Simulation summary

the study of adsorption in HSE06 (starting from r2SCAN's structures) run on Ta2WOs (Fm-3m), (110) surface finished: ΔE_H* (HSE06) = -1.131 eV